When TlInAl2Cl8 [R-3] is calculated with r2SCAN+rVV10, the mean electron effective mass is 1.30 m_e.
When InGa3Al4N8 [P3m1] (at 3 GPa) is calculated with PBEsol, the mean electron effective mass is 0.30 m_e.
We ran TASK on PdSiS3 [C2/m] and found that its mean electron effective mass is 0.70 m_e.
We ran HSE06 on MgAs2O6 [C2/m] and found that its mean electron effective mass is 0.44 m_e.